Simulation summary

At the DFT (r2SCAN) level, the Tb₂Cu₂In (2 0 1) surface (P4/mbm) (top layer Cu, then Tb) shows a Cu surface-atom displacement along the outward normal, referenced to the slab center of -0.23 angstrom.

According to DFT (r2SCAN), the (0 1 0) surface of La₂Si₂O₇ (lanthanum disilicate) (C2/m) (top layer La, then 2 O) has a La surface-atom displacement along the outward normal, referenced to the slab center of -0.26 angstrom.